compound & space group & theory & surface ionisation energy (IE) of the most stable crystal face calculated with HSE06 [eV] & E$_{vac}$ − E$_C$ (HSE06) [eV] \\
\hline
Tl$_2$MgC$_2$O$_6$(0001) slab & R$\bar{3}$, rhombohedral & HSE06, as a correction to r2SCAN+rVV10 & 5.37 & 1.79 \\